Simulation summary

- ordered SnS$_{0.5}$Se$_{0.5}$ (space group R$\bar{3}$m): LDA volume of the conventional unit cell (hexagonal axes) 299.4 Å³, number of atoms in the cell 12, volume per atom 24.95 Å³
- BiAl2BO6 (space group C2): PBEsol volume of the conventional unit cell 239.5 Å³, number of atoms in the cell 20
- Li$_{2}$BaBiP (space group I4mm): r2SCAN volume of the conventional unit cell (Z = 2) 244.1 Å³
- LiPtAgGa (space group F$\bar{4}$3m): PBE volume of the conventional unit cell 248.8 Å³, number of atoms in the cell 16, volume per atom 15.55 Å³
- Ba2BiTaO6 (space group P4/mmm): PET-OMat-S (machine-learned potential) volume of the conventional unit cell 163.4 Å³, number of formula units Z 1
- NbCo (space group Pm$\bar{3}$m): PET-OMat-S (machine-learned potential) volume of the conventional unit cell (Z = 1) 29.58 Å³, volume per atom 14.79 Å³
- YSAt (space group P2$_{1}$/m): r2SCAN volume of the conventional unit cell 225.4 Å³, number of formula units Z 2
- Ca$_{3}$SbP (space group P2$_{1}$/c): r2SCAN+rVV10 volume of the conventional unit cell (Z = 4) 559.2 Å³
- Zn$_{4}$S$_{3}$Se (space group P3m1): Stillinger-Weber (force field) volume of the conventional unit cell 164.8 Å³, number of formula units Z 1
- MgSb$_{2}$Te$_{4}$ (space group R$\bar{3}$m): rev-vdW-DF2 volume of the conventional unit cell (hexagonal axes, Z = 3) 654.8 Å³
- InAlN$_{2}$ (space group I$\bar{4}$2d): PBE volume of the conventional unit cell 208.8 Å³, number of formula units Z 4
- Sr2Fe2OSe2F2 (space group I4/mmm): r2SCAN+U volume of the conventional unit cell (Z = 2) 315.4 Å³
- ZrMnZn4 (space group F-43m): HSE06 volume of the conventional unit cell 384.8 Å³, number of formula units Z 4
- Zr$_{2}$Au$_{3}$ (space group P4/nmm): MACE-MPA-0 (machine-learned potential) volume of the conventional unit cell (Z = 2) 195.7 Å³
- Li$_{6}$Pd$_{5}$As (space group P$\bar{6}$2m): r2SCAN volume of the conventional unit cell (12 atoms) 167.2 Å³
- FeGe2 (space group Fmmm): PBEsol volume of the conventional unit cell (24 atoms) 331.6 Å³
- indium aluminum gallium antimonide (InAlGa2Sb4) (space group Amm2): r2SCAN volume of the conventional unit cell 488.6 Å³, number of formula units Z 2
- Rh$_{2}$PtSn (space group P4/mmm): r2SCAN+SOC volume of the conventional unit cell 61.81 Å³, number of atoms in the cell 4, volume per atom 15.45 Å³
- GaBSb$_{2}$ (space group P$\bar{4}$m2): optB88-vdW volume of the conventional unit cell (4 atoms) 96.83 Å³
- Hg4S2TeSe (space group P-4m2): PBEsol volume of the conventional unit cell 456.6 Å³, number of formula units Z 2
- InNbO$_{4}$ (space group P2$_{1}$/c): SevenNet-0 (machine-learned potential) volume of the conventional unit cell 140.5 Å³, number of formula units Z 2
- NbBS (space group R$\bar{3}$m): SCAN+rVV10 volume of the conventional unit cell (hexagonal axes, Z = 6) 253.6 Å³
- Hg$_{2}$O (space group C2/c): r2SCAN+rVV10 volume of the conventional unit cell 500.2 Å³, number of atoms in the cell 24, volume per atom 20.84 Å³
- WPdNi4 (space group F-43m): HSE12 volume of the conventional unit cell 278.5 Å³, number of formula units Z 4, volume per atom 11.60 Å³